r²SCAN+rVV10 gives Sn3AsS6 (space group P21/m) a S 3p orbital occupancy per atom of 4.5 and a DOS-weighted average of E − EF over occupied S 3p states of -3.48 eV. r2SCAN gives magnesium zirconium nitride (MgZrN2) (space group Pnma) (calculated at 300 K) a third-order anharmonic force in classically sampled thermal configurations as a percent of the harmonic force of 13, a percentage of the inverse lifetime of heat-carrying phonons due to four-phonon collisions of 3 and a coherences' conductivity κC as a percentage of total lattice thermal conductivity of 2. r2SCAN predicts that the (001) surface plane of Hf-Ni-Zn compound HfNiZn5 (space group P4/mmm) (top layer a half-occupied layer of Ni, then 2 Zn) has a tensile surface stress τ averaged over in-plane directions of 0.1 N/m. r²SCAN with HSE06 band edges gives a film of crystalline Ni3Nb on a-Al2O3, with 2 O/nm² at the interface (remark: a learned potential made the glass; doubtful) a ΦBp of 3.739 eV. When PbS (Fm-3m) is measured, the hole mass is 0.1 m_e. r²SCAN+rVV10 predicts that lead sulphide (PbS) (space group Pnma) has an effective mass of electrons in the layer plane of 0.21 mₑ, an n-type DOS effective mass of 0.52 mₑ, an effective density of states in the conduction band at room temperature of 9.3e+18 per cm³, a CB1–CB2 separation of 0.40 eV, an effective mass (holes) of 0.38 mₑ and a hole eff. mass (in-plane) of 0.28 mₑ. HSE06 gives LiBaH3 (space group Pm-3m) a theoretical smallest valence-to-conduction band separation at the same k-point of 3.65 eV. r²SCAN+rVV10 predicts that SnGe3Se4 (space group Cm) has a calculated density of 4.683 g cm⁻³, a mean nearest-neighbour distance of 2.562 Å, a lattice constant a of 15.61 Å, a lattice constant b of 3.701 Å, a cell length c of 11.12 Å and a conventional unit-cell parameter β of 133.9 deg. HSE06 predicts that a Si atom occupying a La site in amorphous O0.6La0.4 (remark: this method failed its lab check; a learned potential made the glass) has a site-to-site standard deviation of the ε(+1/-1) transition level relative to the valence band maximum of 0.05 eV.